DFT results

According to SCAN+rVV10, W3Sn (Pm-3n) has a volume of 16.4 Å³ per atom.
According to HSE06+SOC, electron transport in Ba2CaGa2As4 (C2/m) has a Seebeck coefficient at 900 K (doping 1e+18 per cm³) of -177 μV/K, a Seebeck coefficient at 900 K (doping 1e+19 per cm³) of -300 μV/K, a Seebeck coefficient at 900 K (doping 1e+20 per cm³) of -212 μV/K and a Seebeck coefficient at 900 K (doping 1e+21 per cm³) of -35 μV/K.
At the HSE06+SOC level, electron transport in Ag2ZnIn2S5 (Cm) shows a highest power factor over relaxation time (300 K) of 1.6 ×10¹⁰ W/(m K² s), a highest power factor over relaxation time (600 K) of 4.5 ×10¹⁰ W/(m K² s) and a highest power factor over relaxation time (900 K) of 8.0 ×10¹⁰ W/(m K² s).
At the r2SCAN meta-GGA level, CaNi4B4 (P42/n) shows a bulk modulus of 187 GPa.
According to r2SCAN+rVV10, AgIn5S8 (P-42m) (at 600 K) has a lattice thermal conductivity of 1.1 W/(m K), an isotopically pure lattice thermal conductivity of 1.1 W/(m K), a lattice thermal conductivity in 100 nm grains of 0.87 W/(m K), a lattice thermal diffusivity of 0.66 mm²/s, an isochoric heat capacity of 1.61 MJ/(m³ K) and a heat capacity weighted anharmonic linewidth percent of frequency of 6.2.
At the r2SCAN meta-GGA level, CeVOTe2 (C2/m) shows an elastic constant (C11) of 138 GPa, an elastic constant (C12) of 43.4 GPa, an elastic constant (C13) of 30.6 GPa, an elastic constant (C22) of 138 GPa, an elastic constant (C23) of 43.1 GPa and an elastic constant (C33) of 89.1 GPa.
According to SevenNet-l3i5+D3(BJ) (machine-learned potential), Ca2CdIBr5 (Cm) has a formation energy of -1.84 eV per atom.
At the optB86b-vdW level, Bi5Te4 (P-3m1) shows a formation energy of -0.13 eV per atom.
According to r2SCAN+SOC, Ba3PtPd4Au4 (P2) (2 + 2 superlattice) (remark: doubtful: it includes the strain energy of another functional's geometry) has a formation energy of -0.63 eV per atom.
According to r2SCAN+rVV10, C5H8BrIN2OS (P-1) has an elastic constant (C24) of 12.5 GPa, an elastic constant (C25) of -0.2 GPa, an elastic constant (C26) of -0.3 GPa, an elastic constant (C34) of 2.4 GPa, an elastic constant (C35) of -1.6 GPa and an elastic constant (C36) of -0.8 GPa.
At the r2SCAN meta-GGA level, LaY3Co8 (R3m) shows a density of 7.70 g/cm³.
At the r2SCAN meta-GGA level, RuRh2Pd (R-3m) shows an elastic constant (C11) of 497 GPa, an elastic constant (C12) of 173 GPa, an elastic constant (C13) of 134 GPa, an elastic constant (C33) of 480 GPa, an elastic constant (C44) of 101 GPa and an elastic constant (C14) of 28.6 GPa.
According to r2SCAN with HSE06 band edges, Al on Ti's site in Al4TiO8 (C2/m) (remark: further charges may be stable) has a transition level above valence band (0/-1) of 1.76 eV and a transition level below conduction band (0/-1) of 2.41 eV.
According to r2SCAN meta-GGA, Sr5Si6 (Cmmm) (remark: metallic, and in good metals electrons carry most of the heat) has a bulk over shear modulus of 1.41, a longitudinal sound speed of 5.29 km/s, a transverse sound speed of 3.20 km/s, a mean sound speed of 3.53 km/s, a Debye temperature of 354 K and a minimum lattice thermal conductivity of 0.74 W/(m K).
At the r2SCAN+rVV10 level, Y4SnSe2 (Cmcm) shows a mean Bader charge (Y) of 1.44 e, a mean Bader charge (Sn) of -2.26 e and a mean Bader charge (Se) of -1.74 e.
At the HSE06+SOC level, electron transport in MgAs2 (I4122) shows a Seebeck coefficient at 600 K (doping 1e+18 per cm³) of -368 μV/K, a Seebeck coefficient at 600 K (doping 1e+19 per cm³) of -189 μV/K and a Seebeck coefficient at 600 K (doping 1e+20 per cm³) of -118 μV/K.
According to r2SCAN meta-GGA, SrTiF6·2H2O (P21/c) has a mean phonon frequency (Sr) of 136 cm-1, a mean phonon frequency (Ti) of 365 cm-1, a mean phonon frequency (O) of 378 cm-1, a mean phonon frequency (H) of 1684 cm-1 and a mean phonon frequency (F) of 277 cm-1.
At the DFT (PBEsol) level, CdAuP (P63/mmc) shows a formation energy of 0.12 eV per atom.
At the r2SCAN+rVV10 shifted to the HSE06 gap level, Ba4AsPO (Cmcm) shows a refractive index at long wavelengths of 2.72, an electronic permittivity of 7.38, a refractive index at 589 nm of 3.12, a birefringence at long wavelengths of 0.078, a birefringence at 589 nm of 0.137 and an onset of direct absorption at 1 per μm of 1.29 eV.
At the r2SCAN meta-GGA level, V4Mn3Ga (Pmmm) shows an elastic constant (C44) of 61.9 GPa, an elastic constant (C55) of 89.9 GPa and an elastic constant (C66) of 95.8 GPa.
According to r2SCAN meta-GGA, ScTiAl2 (P4/mmm) has a largest spin moment within a sphere of 1.16 μB.
According to r2SCAN+U, AgNiPd2O6 (C2/m) has a mean phonon frequency of 364 cm-1, a Debye temperature of the mean phonon frequency of 699 K, a widest phonon gap of 31 cm-1, a zero point energy of 67.8 meV/atom and an isochoric specific heat at 298 K of 0.396 J/(g K).
According to r2SCAN+rVV10, NaCa2SbBr8 (P2/m) has an electron density of states mass of 2.2 m_e, an effective density of conduction states at 300 K of 8.3e+19 per cm³, a distance to the next conduction band of 0.45 eV, a hole mass of 1.3 m_e, a hole density of states mass of 1.5 m_e and an effective density of valence states at 300 K of 4.5e+19 per cm³.
At the r2SCAN+U level, CaCrP2O7 (P21/c) shows an electron density of states mass of 7.5 m_e, an effective density of conduction states at 300 K of 5.1e+20 per cm³, a distance to the next conduction band of its spin of 0.01 eV, a hole mass of 49 m_e, a hole density of states mass of 21 m_e and an effective density of valence states at 300 K of 2.4e+21 per cm³.